| Compound | Symmetry | Method | Result |
|---|---|---|---|
| LiCl·H₂O | Cmcm | r2SCAN meta-GGA | square root of the per-axis mean-square displacement (MSD) of Li at 298 K 0.187 Å; square root of the per-axis mean-square displacement (MSD) of O at 298 K 0.131 Å; square root of the per-axis mean-square displacement (MSD) of H at 298 K 0.192 Å; square root of the per-axis mean-square displacement (MSD) of Cl at 298 K 0.134 Å |
| MgCrBO₄ | Pnma | r²SCAN+U | square root of the per-axis mean-square displacement (MSD) of Mg at 298 K 0.066 Å; square root of the per-axis mean-square displacement (MSD) of Cr at 298 K 0.054 Å; square root of the per-axis mean-square displacement (MSD) of B at 298 K 0.061 Å; square root of the per-axis mean-square displacement (MSD) of O at 298 K 0.062 Å |
| Gd₂Cl₃ (gadolinium sesquichloride) | C2/m | r²SCAN+rVV10 | square root of the per-axis mean-square displacement (MSD) of Gd at 298 K 0.098 Å; square root of the per-axis mean-square displacement (MSD) of Cl at 298 K 0.112 Å |
| ThTi₂O₆ (thorium titanate) | C2/c | r2SCAN meta-GGA | square root of the per-axis mean-square displacement (MSD) of Th at 298 K 0.066 Å; square root of the per-axis mean-square displacement (MSD) of Ti at 298 K 0.069 Å; square root of the per-axis mean-square displacement (MSD) of O at 298 K 0.080 Å |
| LiTmSiO₄ | Pnma | r2SCAN meta-GGA | square root of the per-axis mean-square displacement (MSD) of Li at 298 K 0.158 Å; square root of the per-axis mean-square displacement (MSD) of Tm at 298 K 0.068 Å; square root of the per-axis mean-square displacement (MSD) of Si at 298 K 0.068 Å; square root of the per-axis mean-square displacement (MSD) of O at 298 K 0.087 Å |
| HfTiO4 | P1 | r2SCAN meta-GGA | square root of the per-axis mean-square displacement (MSD) of Hf at 298 K 0.066 Å; square root of the per-axis mean-square displacement (MSD) of Ti at 298 K 0.067 Å; square root of the per-axis mean-square displacement (MSD) of O at 298 K 0.077 Å |
| Ba₆Te₃SeS₂ | C2/m | r²SCAN+rVV10 | square root of the per-axis mean-square displacement (MSD) of Ba at 298 K 0.109 Å; square root of the per-axis mean-square displacement (MSD) of Te at 298 K 0.110 Å; square root of the per-axis mean-square displacement (MSD) of Se at 298 K 0.111 Å; square root of the per-axis mean-square displacement (MSD) of S at 298 K 0.114 Å |
| AgIn₅O₈ | F-43m | r2SCAN meta-GGA | square root of the per-axis mean-square displacement (MSD) of Ag at 298 K 0.130 Å; square root of the per-axis mean-square displacement (MSD) of In at 298 K 0.084 Å; square root of the per-axis mean-square displacement (MSD) of O at 298 K 0.090 Å |
| NiPt(CN)₆ (nickel(II) hexacyanoplatinate(IV)) | Fm-3m | r2SCAN meta-GGA | square root of the per-axis mean-square displacement (MSD) of Ni at 298 K 0.093 Å; square root of the per-axis mean-square displacement (MSD) of Pt at 298 K 0.087 Å; square root of the per-axis mean-square displacement (MSD) of C at 298 K 0.116 Å; square root of the per-axis mean-square displacement (MSD) of N at 298 K 0.134 Å |
| KGd₂CuS₄ | Cmcm | r2SCAN meta-GGA | square root of the per-axis mean-square displacement (MSD) of K at 298 K 0.135 Å; square root of the per-axis mean-square displacement (MSD) of Gd at 298 K 0.084 Å; square root of the per-axis mean-square displacement (MSD) of Cu at 298 K 0.111 Å; square root of the per-axis mean-square displacement (MSD) of S at 298 K 0.094 Å |
| SnSiP₃ | Pnma | r2SCAN meta-GGA | square root of the per-axis mean-square displacement (MSD) of Sn at 298 K 0.106 Å; square root of the per-axis mean-square displacement (MSD) of Si at 298 K 0.088 Å; square root of the per-axis mean-square displacement (MSD) of P at 298 K 0.091 Å |
| K₂Zr(NH₂)₆ | R-3c | r2SCAN meta-GGA | square root of the per-axis mean-square displacement (MSD) of K at 298 K 0.195 Å; square root of the per-axis mean-square displacement (MSD) of Zr at 298 K 0.115 Å; square root of the per-axis mean-square displacement (MSD) of N at 298 K 0.167 Å; square root of the per-axis mean-square displacement (MSD) of H at 298 K 0.207 Å |